Computed values

Calculations on Bi7O21TaTi4 (C2) with HSE06 yield a calculated VBM–CBM gap of 3.9 eV.
Calculations on Cu3F12P (Im-3m) with r2SCAN (remark: has imaginary modes; without LO-TO splitting) yield a top zone-centre optical mode of 810 cm-1.
With r2SCAN, we obtain for Mn5S8 (C2/m) an incompressibility of 42 GPa.
With r2SCAN, we obtain for C4RuSc3 (C2/m) a mean net atomic charge of Sc from Bader analysis of 1.68 e, a mean net atomic charge of Ru from Bader analysis of -0.15 e and a mean net atomic charge of C from Bader analysis of -1.22 e.
With r2SCAN, we obtain for AlInO6Zn3 (R3m) (at 300 kelvin) a median group velocity of heat-carrying phonons along the direction of lowest thermal conductivity of 2.6 km s⁻¹ and a median relaxation time of heat-carrying phonons along the lowest-κ direction of 58 ps.
With r²SCAN+rVV10, we obtain for Cd(CH4N2S)2(SCN)2·2H2O (P-1) (remark: without LO-TO splitting) a top zone-centre optical mode of 3564 cm-1.
With r2SCAN, we obtain for BiNa3O3 (I-43m) a phonon free energy at 50 K of 47 meV/atom, a phonon free energy at 100 K of 44 meV/atom, a phonon free energy at 200 K of 30 meV/atom, a phonon free energy at 298 K of 8 meV/atom, a phonon free energy at 600 K of -103 meV/atom and a phonon free energy at 1000 K of -307 meV/atom.
Calculations on ScPdCoGa (F-43m) with LAK (remark: not the ground state) yield a V/N of 16 Å³ per atom.
Calculations on O10RaW3 (P2_1/c) with r²SCANh yield a high-frequency dielectric constant ε∞ of 3.81.
With r2SCAN, we obtain for Mg2Ag5Au5 (C2/m) a real part of the dielectric function at 633 nm of -17 and an imaginary part of the relative permittivity at 633 nm of 5.5.
With HSE06, we obtain for CuIrMg3 (100) (Cmcm) (d_slab = 8.9 Å) (remark: doubtful: it includes the strain energy of another functional's geometry) an E_surf of 1.1 J/m2.
With r²SCAN+rVV10, we obtain for a-Si–C–N–H (13 at.% Si, 63 at.% C, 6 at.% N and 18 at.% H, density 2.643 g/cm³) (remark: a learned potential made the glass; the glass is under strong stress) a Cahill–Pohl κ_min at 300 K of 1.9 W/m·K, a high-temperature k_min from the Cahill model of 3.5 W/m·K, a longitudinal elastic wave speed of 11.5 km s⁻¹ and a shear-wave velocity VS of 6.55 km s⁻¹.
With r²SCAN+SOC, we obtain for valence-band holes in O5Ta2 (C2) a (S²σ/τ)_max at T = 300 K subject to abs(S) ≥ 100 μV/K of 12 ×10¹⁰ W/(m K² s).
Calculations on Ag4InBi (F-43m) with r2SCAN yield a plasma energy ħω_p of 5.72 eV, a root-mean-square Fermi velocity of 9.19 ×10⁵ m/s and a ρλ of 15.5 ×10⁻¹⁶ Ω m².
Calculations on Nb2C (P-3m1) with mBEEF yield a V/N of 14 Å³ per atom.
Calculations on IrNa2O6Si (P2_1/c) with HSE06 yield a formation energy per atom of -1.5 eV per atom.
Calculations on AlBiGaP (P-4m2) with LDA (remark: doubtful: it includes the strain energy of another functional's geometry) yield a formation energy per atom of -0.1 eV per atom.
With v2-sregTM, we obtain for β-AlNi a N(E) within ~0.4 eV of EF of 0.455 states/eV per atom.
Calculations on O4Pd3Sr (Pm-3n) with r2SCAN yield a mean on-site interatomic force constant (IFC) for Sr of 161 N/m, a mean on-site interatomic force constant (IFC) for Pd of 287 N/m and a mean on-site interatomic force constant (IFC) for O of 195 N/m.
With r2SCAN, we obtain for AuIn2Pd6 (C2/m) a shortest Pd–In bond length of 2.69 Å and a shortest Pd–Au bond length of 2.76 Å.
With HSE06, we obtain for LaYZr2O7 (Imma) a calculated minimum vertical gap between the valence and conduction bands of 5.00 eV and a calculated E_gap with SO coupling of 4.96 eV.
With HSE06, we obtain for cadmium at the bismuth position in a sheet of ordered BiSbS1.5Te1.5 (1 out of 4) (remark: doubtful) a total magnetic moment per cell of 1 μB.
With r²SCAN shifted to the HSE06 gap, we obtain for BiLa2O6Rh (P2_1/c) a refractive index at 589 nm for light polarized nearly perpendicular to the ab plane of 2.57, a refractive index for 589 nm light polarised at an angle of 7° to the a-axis of 2.65 and a refractive index n along [010] at λ = 589 nm of 2.69.
Calculations on La8ZnIn3 (Cmc21) with r2SCAN yield an In 5s electron count per atom (filled states) of 1.2, an occupied In 5s band centre relative to EF of -5.33 eV, an In 5p electron count per atom (filled states) of 2.2 and an occupied In 5p band centre relative to EF of -1.35 eV.